Simulation summary

[r²SCAN] hexagonal Zr4AuC2Sb (space group P-6m2): interband ε2 (0.5 eV) = 99, interband ε2 (0.75 eV) = 52, interband ε2 (1 eV) = 36, interband ε2 (1.25 eV) = 27, interband ε2 (1.5 eV) = 21, interband ε2 (2 eV) = 15
[r²SCAN] 4H-silicon carbide (space group P63mc), substitutional As on the Si site neighboring interstitial N (remark: N_i can rearrange into a lower defect): binding energy (positive if they attract) (As_Si(+1) + N_i(+1) → As_Si–N_i(+2)) = -0.55 eV, binding energy (positive if they attract) (As_Si(+1) + N_i(0) → As_Si–N_i(+1)) = 0.12 eV, binding energy (positive if they attract) (As_Si(+1) + N_i(-1) → As_Si–N_i(0)) = 0.52 eV
[r²SCAN shifted to the HSE06 gap] BaRh2Ge4S6 (space group Pbca): refractive index at long wavelengths = 3.13, electronic permittivity = 9.83, refractive index at 589 nm = 3.89, birefringence at long wavelengths = 0.137, birefringence at 589 nm = 0.526, onset of direct absorption at 1 per μm = 2.06 eV
[r²SCAN] monoclinic La8Ni2C (space group C2/m): resistivity times mean free path along worst axis = 37.1 ×10⁻¹⁶ Ω m², spin polarisation of current = 9 %
[r²SCAN+rVV10] amorphous Ta80Hf13Sc7 oxide (remark: a learned potential made the glass): Cahill-Pohl minimum thermal conductivity at 300 K = 0.76 W/(m K), Cahill-Pohl minimum thermal conductivity at high temperature = 0.81 W/(m K), longitudinal speed of sound = 4.09 km/s, transverse speed of sound = 2.14 km/s
[r²SCAN+rVV10] amorphous 71HfO2-21.9Lu2O3-7.1Al2O3 (mol%) (remark: a learned potential made the glass; this method failed its lab check; its conductivities tend to be low): Allen-Feldman thermal conductivity (600 K) = 0.880 W/(m K)
[r²SCAN+rVV10] monoclinic Mn(SCN)2 (manganese thiocyanate) (space group C2/m): electrons per atom (filled shells, Mn 3d) = 5.2, band centre from the valence band top (filled shells, Mn 3d) = -2.46 eV, electrons per atom (filled shells, C 2p) = 2.1, band centre from the valence band top (filled shells, C 2p) = -5.07 eV, electrons per atom (filled shells, N 2p) = 3.8, band centre from the valence band top (filled shells, N 2p) = -4.68 eV
[r²SCAN] gamma-Ca2SiO4 (space group Pnma), (010) surface, ending in half a plane of Ca over O: surface energy = 1.24 J/m2
[r²SCAN+U] tetragonal Cu2TiO4 (space group I41/a) (remark: the magnetic order is undecided): largest atomic moment = 0.63 μB, magnetisation = 0.35 T, lead of parallel spins over the best other order = 1 meV per magnetic atom
[SOGGA11-X] Al2AsSb (space group I-42d): elastic constant C13 = 47.70 GPa, elastic constant C33 = 104.4 GPa, elastic constant C44 = 51.93 GPa, Poisson's ratio (Hill average) = 0.247, Vickers hardness (empirical estimate) = 6.132 GPa
[r²SCAN] rhombohedral Sc2InS (space group R3m): elastic constant (C11) = 135 GPa, elastic constant (C12) = 40.0 GPa, elastic constant (C13) = 55.2 GPa, elastic constant (C33) = 149 GPa, elastic constant (C44) = 52.3 GPa, elastic constant (C14) = -5.5 GPa
[r²SCAN] RhCuZn3 (space group Cmcm): absorption of a small sphere in water (400 to 700 nm) = 22 μm²/μm³, absorption of a small sphere in water (700 to 1350 nm) = 4.2 μm²/μm³
[HSE] hocartite (Ag2FeSnS4), (001)-oriented surface, outermost layer half a layer of Ag, subsurface 2 S, pattern: 2 of 2 that end so, from the bulk band edges: surface ionization energy = 5.71 eV
[r²SCAN] rhombohedral ScIn3S6 (space group R3), at T = 300 K: median free path (heat carriers) = 57 nm, median speed (heat carriers) = 2.4 km/s, median lifetime (heat carriers) = 19 ps
[r²SCAN] Ba2GaF8 (space group P-1): shear modulus = 20.6 GPa, Young's modulus = 54.8 GPa, Poisson ratio = 0.33, density = 5.11 g/cm³, hydrostatic bulk modulus = 53.3 GPa, universal anisotropy index = 2.4
[r²SCAN] rhombohedral Zr2S3 (space group R-3): wavelength (dip in reflectance) = 540 nm, reflectance (dip in reflectance) = 15 %
[HSE06 + spin-orbit coupling] orthorhombic TiP2S6 (space group Fdd2), conduction electrons: highest power factor over relaxation time (300 K) = 9.3 ×10¹⁰ W/(m K² s), highest power factor over relaxation time (600 K) = 9.8 ×10¹⁰ W/(m K² s), highest power factor over relaxation time (900 K) = 9.0 ×10¹⁰ W/(m K² s)
[r²SCAN+rVV10] K4Y3SbSe8 (space group R-3m), at 600 K: lattice thermal conductivity (a) = 1.6 W/(m K), lattice thermal conductivity (b) = 1.6 W/(m K), lattice thermal conductivity (c) = 1.0 W/(m K)
[r²SCAN] orthorhombic CaNi5Sb3 (space group Cmcm): bulk modulus = 110 GPa
[r²SCAN] triclinic Pd2CuZn9 (space group P-1): bulk modulus = 115 GPa
[PBEsol+DMFT] L12 Mn3Ge (space group Pm-3m): largest lasting moment of a d shell in the paramagnet = 2.826 μB, largest instantaneous moment of a d shell = 3.194 μB
[r²SCAN] rhombohedral Sc6Mg3O (space group R-3m): net magnetic moment = 0.44 μB/atom
[r²SCAN] orthorhombic MgS2O7 (magnesium pyrosulfate) (space group P212121): shear modulus = 27 GPa, Young's modulus = 67 GPa
[r²SCAN] hexagonal HgScAu (space group P-62m): formation energy = -0.59 eV/atom
[r²SCAN with HSE06 band edges] monoclinic RbTmP4O12 (space group P21/c), missing Rb atom, Δμ at the growth limit of lowest defect ΔH_f (remark: further charges may be stable): formation energy with Fermi level in mid gap = -0.80 eV
[r²SCAN] monoclinic Hf3Mn2Ga4 (space group C2/m): states at the Fermi level = 0.45 per eV per atom
[HSE] orthorhombic yttrium trifluoride, Y 3d5/2 level: binding energy from the valence band top = 152.72 eV
[r²SCAN] CaMg2Rh (space group Pnma), (011) surface, ending in CaMg over Rh: work function = 2.82 eV
[r²SCAN+rVV10] tetragonal Cs2TcBrCl5 (space group I4mm): electron mass (in the ab plane) = 3.2 m_e
[GGA-PBEsol] orthorhombic Sc2Pt5Zn (space group Pbam): volume = 15.3 Å³/atom
[GGA-PBEsol] orthorhombic CoRh (space group Pnma): longitudinal speed of sound in a polycrystal = 5.898 km/s, transverse speed of sound in a polycrystal = 3.173 km/s, elastic Debye temperature = 459.2 K
[r²SCAN+rVV10] film of cubic zinc sulfide (110) on cubic copper niobium sulfide (110): shortest distance across = 2.19 Å